crystal, symmetry, theory, cell volume V [Å³], number of atoms in the cell
SnAlAsSe, P4/mmm, PET-OMat-S (machine-learned potential), 91.58, 4